First-principles data

Task: estimate the r2SCAN+rVV10 result for C11H8Br3HgN3O in C2/m, #12.
Answer: electron effective mass for density of states calculations 3.4 m_e, effective DOS N_c (T = 300 K) 1.6e+20 cm⁻³, CB1–CB2 separation 0.01 eV, hole effective mass m_h* 6.2 m_e, hole DOS mass m_dh 7.0 m_e and hole effective density of states (Nv) at room temperature 4.7e+20 cm⁻³

Q: What does DFT (r2SCAN) give for Li2GeSiS4 in Pmn21, #31?
A: The electron effective mass for density of states calculations is 0.56 m_e, the effective DOS N_c (T = 300 K) is 1e+19 cm⁻³, the CB1–CB2 separation is 0.94 eV, the hole effective mass m_h* is 0.45 m_e, the hole DOS mass m_dh is 2.4 m_e and the hole effective density of states (Nv) at room temperature is 9.3e+19 cm⁻³.